Crystal & Space group & Functional & Volume per atom [A^3/atom] \\
\hline
TiZr$_3$P$_2$Te$_4$ & Pm & vdW-DF2 & 27 \\